Crystal	Space group	Case	Method	Result
cubic LaGaO3	-	free carriers (electrons)	HSE06+SOC	Seebeck coefficient at 600 K and a carrier concentration of 1e+18 cm⁻³ -550 μV K⁻¹; Seebeck coefficient at 600 K and a carrier concentration of 1e+19 cm⁻³ -354 μV K⁻¹; Seebeck coefficient at 600 K and a carrier concentration of 1e+20 cm⁻³ -169 μV K⁻¹; Seebeck coefficient at 600 K and a carrier concentration of 1e+21 cm⁻³ -40 μV K⁻¹
Ba2S	P4_2/mnm	-	r²SCAN+rVV10	average Bader charge of Ba 0.77 e; average Bader charge of S -1.55 e
In2Ga2PAs3	Pmm2	-	PBEsol	formation energy per atom -0.2 eV atom⁻¹
layered double perovskite La2CuSnO6	-	-	r²SCAN+U	NN Cu–O separation 1.97 Å; NN Sn–O separation 2.04 Å; NN La–O separation 2.35 Å